{"formula": "PtRh3Se8", "sg": "C2/m, #12", "xc": "r2SCAN+rVV10", "ΔE_hull [meV atom⁻¹]": 47, "crystal binding energy relative to isolated atoms [eV atom⁻¹]": 4.22, "D(E_F) [per eV per atom]": 0.45, "unrenormalised electronic heat capacity coefficient [mJ/(mol K²)]": 12.7, "ρ [g/cm³]": 8.00, "SOC-corrected formation energy [eV atom⁻¹]": -0.457}
{"formula": "layered lithium trititanate (Li2Ti3O7)", "xc": "r2SCAN", "vibrational entropy at 50 K [J/(mol K)]": 6, "vibrational entropy at 100 K [J/(mol K)]": 32, "vibrational entropy at 200 K [J/(mol K)]": 113, "vibrational entropy at 298 K [J/(mol K)]": 190, "vibrational entropy at 600 K [J/(mol K)]": 365, "vibrational entropy at 1000 K [J/(mol K)]": 510}
{"formula": "ZrFe4Pd", "sg": "F-43m, #216", "xc": "PBEsol+DMFT", "electronic specific heat coefficient [mJ/(mol K²)]": 179.82}
{"formula": "YHfZn4", "sg": "Pmmm, #47", "xc": "r2SCAN", "ΔE_hull [meV atom⁻¹]": 48, "crystal binding energy relative to isolated atoms [eV atom⁻¹]": 3.05, "D(E_F) [per eV per atom]": 0.64, "unrenormalised electronic heat capacity coefficient [mJ/(mol K²)]": 9.00, "ρ [g/cm³]": 8.13, "SOC-corrected formation energy [eV atom⁻¹]": -0.322}
{"formula": "TiTa2Sb", "sg": "P4_2/mmc, #131", "xc": "PBEsol+DMFT", "electronic specific heat coefficient [mJ/(mol K²)]": 11.808}
{"formula": "Y4AgTeSe2", "sg": "P2/m", "xc": "r2SCAN+rVV10", "ΔE_hull [meV atom⁻¹]": 66, "crystal binding energy relative to isolated atoms [eV atom⁻¹]": 5.01, "D(E_F) [per eV per atom]": 0.56, "unrenormalised electronic heat capacity coefficient [mJ/(mol K²)]": 10.64, "ρ [g/cm³]": 6.08, "SOC-corrected formation energy [eV atom⁻¹]": -1.452}
{"formula": "BaCa2P2", "sg": "P-3m1", "xc": "PET-OMAD-S (machine-learned potential)", "entropy at 298.15 K [J/(mol K)]": 173.90}
{"formula": "ZrPt2Ni", "sg": "P4/mmm", "xc": "PBEsol+DMFT", "electronic specific heat coefficient [mJ/(mol K²)]": 2.820}